## Hf$_{3}$Zr$_{3}$CN$_{5}$ in #8, +3% uniaxial strain along [100]
TPSS results
volume: 12 Å³ per atom

## YAg2B2C in I4/mmm
PET-OMat-S (machine-learned potential) results
lowest optical phonon at the zone centre (negative if imaginary): 28.85 cm⁻¹

## K$_{2}$CuSb in #63
r²SCAN results
density: 3.37 g/cm³
energy above competing phases: 15 meV/atom
cohesive energy: 2.45 eV/atom

## Ca$_{3}$Cu$_{2}$Si$_{2}$(001) slab in #71
r²SCAN results
work function: 2.4 eV

## CsUTiTe$_{5}$ in #51
r2SCAN+rVV10 results
remark: the magnetic order is undecided
net moment: 0.0 μB per atom

## CaHfN$_{2}$ in #166
r²SCAN results
elongation of the equilibrium shape: 1.04
flatness of the equilibrium shape: 1
share of the equilibrium shape on its main form of face: 100 %
mean surface energy of the equilibrium shape: 1.12 J/m²
formation energy of a 5 nm particle: -1.683 eV per atom
sphericity of the equilibrium shape: 0.81

## KVOF$_{3}$ in #36
r2SCAN+rVV10 results
largest atomic moment: 0.73 μB
magnetisation: 0.00 T
lead of parallel spins over the best other order: -26 meV per magnetic atom

## CuZr$_{4}$Se$_{4}$ in #215
PBE results
density: 6.76 g/cm³
energy above competing phases: 450 meV/atom
cohesive energy: 5.08 eV/atom
states at Fermi level: 0.58 per eV per atom